DFT results

According to r2SCAN+rVV10, a film of Fm-3m BaTe(100) on P21/c TaON(100) has a work of separation of 1.00 J/m², a shortest distance across of 2.61 Å and an interface dipole of -1.29 eV.
At the r2SCAN+rVV10 level, orthorhombic Cs2TiTeSe2 [Cmcm] shows an electron density of states mass of 3.3 m_e, an effective density of conduction states at 300 K of 1.5e+20 per cm³, a distance to the next conduction band of 0.46 eV, a hole mass of 0.72 m_e, a hole density of states mass of 1.4 m_e and an effective density of valence states at 300 K of 4.2e+19 per cm³.
At the r2SCAN meta-GGA level, the (010) surface of SrAl2S4 [Fddd] (ending in S over 2 Sr and, on the other side, ending in S over Al) shows a mean surface energy of 0.68 J/m², a filled surface states above valence top of 0.61 eV, an empty surface states below conduction bottom of 0.23 eV and a mean tensile surface stress averaged over directions of 0.1 N/m.
According to r2SCAN+D3(BJ)-ATM, the (010) facet of monoclinic Cd5ZnO6 [C2/m] (film thickness 9.8 Å) has a work function of 4.8 eV.
At the r2SCAN+rVV10 level, La4As3 [I-43d] shows an elastic constant (C11) of 127 GPa, an elastic constant (C12) of 39.2 GPa and an elastic constant (C44) of 28.6 GPa.
According to r2SCAN meta-GGA, monoclinic Ag5AuSe4 [C2/m] has a plasma frequency of 1.27 eV, a rms Fermi velocity of 2.59 ×10⁵ m/s, a resistivity times mean free path of 85.8 ×10⁻¹⁶ Ω m², a lowest plasma frequency of 0.98 eV, a highest plasma frequency of 1.62 eV and a resistivity times mean free path along best axis of 55.9 ×10⁻¹⁶ Ω m².
At the r2SCAN+rVV10 shifted to the HSE06 gap level, orthorhombic Rb2AgH3 [Fmmm] shows a calculated onset above band gap of 0.76 eV, an onset of direct absorption at 10 per μm of 3.61 eV, a direct absorption at 589 nm of 0.00 per μm and an efficiency of an ideal solar cell 0.5 μm thick by direct absorption of 3.4 %.
At the r2SCAN+rVV10 level, tetragonal LiInSnSe4 [I-4] shows a mean Bader basin volume (Li) of 3.8 Å³, a mean Bader basin volume (In) of 20.9 Å³, a mean Bader basin volume (Sn) of 21.3 Å³ and a mean Bader basin volume (Se) of 37.2 Å³.
According to r2SCAN+rVV10, monoclinic Tl3ScSb2Te6 [C2/m] has a volume of 33 Å³ per atom.
At the r2SCAN+rVV10 level, HgAlTeI [P3m1] shows a hole mass (in the ab plane) of 1.3 m_e.
According to r2SCAN meta-GGA, orthorhombic CaPd3P [Aea2] has a bulk modulus of 109 GPa.
At the r2SCAN+rVV10 level, P63mc BeO(10-10) on P63mc GaN(10-10) shows a work of separation of 0.866 J/m², a shortest distance across of 1.80 Å and an interface dipole of -0.214 eV.
At the r2SCAN meta-GGA level, rhombohedral BaIrPd2In4 [R-3m] shows a resistivity times mean free path along worst axis of 44.2 ×10⁻¹⁶ Ω m².
At the r2SCAN meta-GGA level, monoclinic Mg2V2O7 (magnesium pyrovanadate) [C2/m] shows a gap slope with pressure of 3.1 meV/GPa, a calculated gap slope with log volume of -0.34 eV and a hydrostatic bulk modulus of 111 GPa.
At the r2SCAN meta-GGA level, Hf2Rh5Au [Pbam] shows a states at Fermi level with spin-orbit coupling of 0.69 per eV per atom.
According to MS1, tetragonal GeS2 (germanium disulfide) [P42/nmc] has a calculated widest gap near the Fermi level of 1.743 eV and a calculated gap between filled and empty levels of 1.743 eV. In experiments on GeS2 (amorphous, glass), the optical gap is 3.2 eV (approximate).
At the r2SCAN meta-GGA level, LaY14Mg [Amm2] shows a net magnetic moment of 0.0 μB per atom.
According to r2SCAN meta-GGA, monoclinic CaTi(PO4)2 [C2/m] has an electron density of states mass of 6.4 m_e, an effective density of conduction states at 300 K of 4.1e+20 per cm³, a distance to the next conduction band of 0.21 eV, a hole mass of 3.3 m_e, a hole density of states mass of 7.0 m_e and an effective density of valence states at 300 K of 4.6e+20 per cm³.
At the r2SCAN meta-GGA level, a Tl dopant on a Pb site (Tl_Pb) (site 4 of 4) in triclinic ordered Pb2SnS1.5Se1.5 [P1] (substituted fraction x = 1/8) shows a calculated widest gap near the Fermi level of 0.505 eV and a calculated gap between filled and empty levels of 0.000 eV.
According to r2SCAN with spin–orbit coupling, monoclinic SrTeSe2 [Pm] (remark: The undoped crystal's own electrons and holes change the coefficient by 10 μV/K or more up to 10¹⁸ per cm³ at 600 K and up to 10¹⁹ at 900 K, and the second set's often at heavier doping and lower temperature too. Those values, of which some even have their sign reversed, hang on the gap, and on giving electrons and holes the same relaxation time. r2SCAN usually makes a gap too narrow. HSE06 gives these bands a gap of 0.78 eV) has a undoped conductivity over relaxation time (third, 300 K) of 3.7e-05 ×10¹⁸ per Ω m s, a undoped conductivity over relaxation time (third, 600 K) of 0.011 ×10¹⁸ per Ω m s and a undoped conductivity over relaxation time (third, 900 K) of 0.090 ×10¹⁸ per Ω m s.
At the r2SCAN meta-GGA level, hexagonal GdHSe [P-6m2] shows an energy above hull of 0.0 meV/atom, a cohesive energy of 4.60 eV/atom and a density of 7.63 g/cm³.
At the r2SCAN meta-GGA level, orthorhombic Ba2AgAu [Amm2] shows an interband ε2 (0.5 eV) of 27, an interband ε2 (0.75 eV) of 23, an interband ε2 (1 eV) of 20, an interband ε2 (1.25 eV) of 22, an interband ε2 (1.5 eV) of 14 and an interband ε2 (2 eV) of 7.3.
According to r2SCAN+rVV10, monoclinic LiVP2Se6 [C2] has a net magnetic moment of 0.2 μB per atom.
According to r2SCAN meta-GGA, orthorhombic SrMn2B6 [Immm] has a largest spin moment within a sphere of 2.28 μB.